[r2SCAN] Rb5P3O10 in C2/c: volume of the unit cell = 1346 Å³, number of atoms in the cell = 72
[PET-OMat-S (machine-learned potential)] KMoPO5Cl in P4/nmm: volume of the unit cell (18 atoms) = 317.7 Å³, volume per atom = 17.65 Å³
[PBEsol] TiV2Mo in Immm: volume of the unit cell = 114.5 Å³, number of formula units Z = 2, volume per atom = 14.31 Å³
[r2SCAN+rVV10] Pd5Te7 in C2/m: volume of the unit cell = 572.2 Å³, number of atoms in the cell = 24
[TPSS] Na2Mg2AsP in P-4m2: volume of the unit cell = 134.6 Å³, number of formula units Z = 1, volume per atom = 22.44 Å³
[PBEsol] RhPt2Ni in P3m1: volume of the unit cell = 55.05 Å³, number of atoms in the cell = 4
[PBE0] Be2Au4O5(OH)3F3 in P21/m: volume of the unit cell = 438.4 Å³, number of formula units Z = 2
[r2SCAN+U] BaCuB2O5 in C2: volume of the unit cell = 236.7 Å³, number of atoms in the cell = 18
[PBEsol] Hf3Al3C5 in P63/mmc: volume of the unit cell (22 atoms) = 258.2 Å³
[PBEsol] khatyrkite (Al2Cu): volume of the unit cell = 173.4 Å³, number of formula units Z = 4
[PBEsol] MnCo in Pm-3m: volume of the unit cell (2 atoms) = 22.16 Å³
[LAK] GeSb2Se4 in R-3m: volume of the unit cell (hexagonal axes) = 554.9 Å³, number of formula units Z = 3
[r2SCAN] RbPtPb in C2/m: volume of the unit cell = 387.0 Å³, number of formula units Z = 4, volume per atom = 32.25 Å³
[HSE06] Cd3ZnSe3Te in Cm: volume of the unit cell = 463.4 Å³, number of formula units Z = 2, volume per atom = 28.96 Å³
[r2SCAN] MoSi2-type Ti2Zn in I4/mmm: volume of the unit cell = 96.48 Å³, number of atoms in the cell = 6, volume per atom = 16.08 Å³
[r2SCAN] ordered Hf0.5Zr0.5O2 in P21: volume of the unit cell (12 atoms) = 135.1 Å³, volume per atom = 11.26 Å³